| compound | symmetry | case | theory | result |
|---|---|---|---|---|
| ScGaO3 (scandium gallium oxide) | #160 | - | r²SCAN | formation energy -2.94 eV per atom |
| Tl2PbCdTe4 (thallium lead cadmium telluride) | #121 | - | HSE | theoretical band gap 0.00 eV |
| CsNiO2 (cesium nickel oxide) | #15 | - | r²SCAN+U | volume 20.4 Å³ per atom |
| Er3O3ICl2 | #12 | - | GGA-PBE | density 5.84 g/cm³; energy above competing phases 33 meV/atom |
| B3 beryllium sulfide | - | at 6 GPa | HSE | theoretical smallest direct gap 6.837 eV |
| Lu-Pd-Ga compound LuPd2Ga | #225 | - | GGA-PBE | density 10.81 g/cm³; cohesive energy 4.37 eV/atom; states at Fermi level 0.47 per eV per atom |
| Na2BaUOS4 | #123 | - | r²SCAN | formation energy -1.85 eV per atom |
| WPo3O9 | #148 | scheme: MBD-FI, parts: layers | HSE06+TS (on r²SCAN+rVV10's structures) | exfoliation energy in HSE06+TS 50.5 meV/Å² |
| Na2Zn2O3 | P21/c | - | r²SCAN | formation energy -1.58 eV per atom |
| Li-In compound LiIn | #221 | in the LiAg lattice | r²SCAN | density of states within about 0.2 eV of the Fermi level 0.217 states/eV per atom; mean Fermi velocity 13.79 10⁵ m/s; Drude plasma energy (mean over directions) 8.482 eV; resistivity times mean free path, ρλ (mean over directions) 9.861 10⁻¹⁶ Ω m² |
| Mn2FeF6 (manganese iron fluoride) | #136 | element: Fe | r²SCAN+U+V (U and V by linear response) | largest moment of an atom by r2SCAN+U+V 4.26 μB |
| LiBeB2 (lithium beryllium boride) | #63 | - | r²SCAN+rVV10 | formation energy 0.04 eV per atom |
| Th-Pd-Sn compound ThPdSn | #216 | - | r²SCAN+rVV10 | magnetic moment 0.00 μB per atom |
| ScGaAl2N4 (scandium gallium aluminum nitride) | #82 | - | GW (G0W0@PBE) | theoretical band gap 4.25 eV |
| Mn3TeI4 | #160 | - | r²SCAN+U+rVV10 | theoretical band gap 2.57 eV |
| W-Ti compound W7Ti | #115 | - | PET-MAD-S 1.6 (machine-learned potential) | volume 16.2 Å³ per atom |